Task: estimate the PBEsol result for tetragonal C1 Ge3 Pb4 (P$\bar{4}$m2) (remark: without LO-TO splitting).
Answer: highest-frequency Γ mode without LO–TO splitting 372 1/cm

Q: What does MPB, on r2SCAN with the gap of HSE06 give for tetragonal Ag1 Ga1 Se4 Zn2 (I$\bar{4}$2m)?
A: The minimum waveguide pitch (two guides, λ = 1550 nm) is 1527 nm.

Q: What does r2SCAN give for SrMg2InGa (I4mm)?
A: The shear modulus of elasticity is 25.0 GPa, the Young's modulus of elasticity is 62.5 GPa, the Poisson's coefficient ν is 0.25, the ρ is 4.09 g/cm^3, the B is 41.4 GPa and the Ranganathan–Ostoja-Starzewski anisotropy index is 0.31.

Task: estimate the PBEsol+DMFT result for Ni on the Sb site in tellurantimony (Sb$_2$Te$_3$) (site fraction 1/14).
Answer: max. long-lived d moment (PM state) 0.581 μ_B and maximum equal-time d-shell moment 1.003 μ_B